Calculated properties

Ca4GeS5 (I4) by DFT-r2SCAN -> vibrational entropy (50 K) 27 J/(mol K), vibrational entropy (100 K) 94 J/(mol K), vibrational entropy (200 K) 219 J/(mol K), vibrational entropy (298 K) 308 J/(mol K), vibrational entropy (600 K) 475 J/(mol K), vibrational entropy (1000 K) 601 J/(mol K)
K3Zn(NO3)Cl4 (Pnma) by DFT-r2SCAN -> vibrational entropy (50 K) 68 J/(mol K), vibrational entropy (100 K) 174 J/(mol K), vibrational entropy (200 K) 320 J/(mol K), vibrational entropy (298 K) 416 J/(mol K), vibrational entropy (600 K) 602 J/(mol K), vibrational entropy (1000 K) 748 J/(mol K)
Bi2MgTiO6 (P1, #1) by DFT-r2SCAN -> vibrational entropy (50 K) 28 J/(mol K), vibrational entropy (100 K) 73 J/(mol K), vibrational entropy (200 K) 159 J/(mol K), vibrational entropy (298 K) 230 J/(mol K), vibrational entropy (600 K) 382 J/(mol K), vibrational entropy (1000 K) 504 J/(mol K)
Na2PdC2 (P-3m1, #164) by DFT-r2SCAN -> vibrational entropy (50 K) 17.5 J/(mol K), vibrational entropy (100 K) 48.5 J/(mol K), vibrational entropy (200 K) 102.0 J/(mol K), vibrational entropy (298 K) 140.5 J/(mol K), vibrational entropy (600 K) 217.0 J/(mol K), vibrational entropy (1000 K) 277.0 J/(mol K)
TbMnO3 (Pnma, #62) by r2SCAN+U -> vibrational entropy (50 K) 6.5 J/(mol K), vibrational entropy (100 K) 24.0 J/(mol K), vibrational entropy (200 K) 64.0 J/(mol K), vibrational entropy (298 K) 99.5 J/(mol K), vibrational entropy (600 K) 176.0 J/(mol K), vibrational entropy (1000 K) 237.0 J/(mol K)
PbMgO3 (R3c) by DFT-r2SCAN -> vibrational entropy (50 K) 6.5 J/(mol K), vibrational entropy (100 K) 22.5 J/(mol K), vibrational entropy (200 K) 61.5 J/(mol K), vibrational entropy (298 K) 97.0 J/(mol K), vibrational entropy (600 K) 173.0 J/(mol K), vibrational entropy (1000 K) 234.5 J/(mol K)
alpha-AlF3 (R-3c) by DFT-r2SCAN -> vibrational entropy (50 K) 2.0 J/(mol K), vibrational entropy (100 K) 11.6 J/(mol K), vibrational entropy (200 K) 39.2 J/(mol K), vibrational entropy (298 K) 65.6 J/(mol K), vibrational entropy (600 K) 124.4 J/(mol K), vibrational entropy (1000 K) 172.4 J/(mol K); vs measured: standard entropy 66.52 J/(mol K) (α, 298 K)
RbAuO2 (Cmcm) by DFT-r2SCAN -> vibrational entropy (50 K) 21.6 J/(mol K), vibrational entropy (100 K) 50.4 J/(mol K), vibrational entropy (200 K) 92.4 J/(mol K), vibrational entropy (298 K) 123.2 J/(mol K), vibrational entropy (600 K) 185.6 J/(mol K), vibrational entropy (1000 K) 234.8 J/(mol K)
α-Na2MgPb by DFT-r2SCAN -> vibrational entropy (50 K) 26.4 J/(mol K), vibrational entropy (100 K) 68.0 J/(mol K), vibrational entropy (200 K) 126.8 J/(mol K), vibrational entropy (298 K) 164.4 J/(mol K), vibrational entropy (600 K) 232.8 J/(mol K), vibrational entropy (1000 K) 283.6 J/(mol K)
hexagonal BaI2 by r2SCAN+rVV10 -> vibrational entropy (50 K) 41.4 J/(mol K), vibrational entropy (100 K) 84.3 J/(mol K), vibrational entropy (200 K) 133.5 J/(mol K), vibrational entropy (298 K) 162.9 J/(mol K), vibrational entropy (600 K) 215.1 J/(mol K), vibrational entropy (1000 K) 253.2 J/(mol K); vs measured: BaI2 (Pnma): standard entropy 171.1 J/(mol K) (298.15 K)
Sr3MgGe2 (Ibam, #72) by DFT-r2SCAN -> vibrational entropy (50 K) 37.2 J/(mol K), vibrational entropy (100 K) 100.8 J/(mol K), vibrational entropy (200 K) 189.6 J/(mol K), vibrational entropy (298 K) 246.0 J/(mol K), vibrational entropy (600 K) 349.2 J/(mol K), vibrational entropy (1000 K) 424.8 J/(mol K)
CaY3Mn4O12 (Pm) by r2SCAN+U -> vibrational entropy (50 K) 16 J/(mol K), vibrational entropy (100 K) 74 J/(mol K), vibrational entropy (200 K) 234 J/(mol K), vibrational entropy (298 K) 378 J/(mol K), vibrational entropy (600 K) 686 J/(mol K), vibrational entropy (1000 K) 930 J/(mol K)
half-Heusler TmNiSb by DFT-r2SCAN -> vibrational entropy (50 K) 10.5 J/(mol K), vibrational entropy (100 K) 37.5 J/(mol K), vibrational entropy (200 K) 80.4 J/(mol K), vibrational entropy (298 K) 108.6 J/(mol K), vibrational entropy (600 K) 159.6 J/(mol K), vibrational entropy (1000 K) 197.7 J/(mol K)
Cu2MgO4 (R3m, #160) by DFT-r2SCAN -> vibrational entropy (50 K) 4.2 J/(mol K), vibrational entropy (100 K) 21.7 J/(mol K), vibrational entropy (200 K) 71.4 J/(mol K), vibrational entropy (298 K) 119.0 J/(mol K), vibrational entropy (600 K) 224.7 J/(mol K), vibrational entropy (1000 K) 309.4 J/(mol K)
α-GdB3O6 by DFT-r2SCAN -> vibrational entropy (50 K) 8 J/(mol K), vibrational entropy (100 K) 33 J/(mol K), vibrational entropy (200 K) 87 J/(mol K), vibrational entropy (298 K) 136 J/(mol K), vibrational entropy (600 K) 257 J/(mol K), vibrational entropy (1000 K) 368 J/(mol K)
YVO3 (Pnma, #62) by r2SCAN+U -> vibrational entropy (50 K) 3.5 J/(mol K), vibrational entropy (100 K) 17.5 J/(mol K), vibrational entropy (200 K) 54.5 J/(mol K), vibrational entropy (298 K) 88.5 J/(mol K), vibrational entropy (600 K) 164.0 J/(mol K), vibrational entropy (1000 K) 225.0 J/(mol K)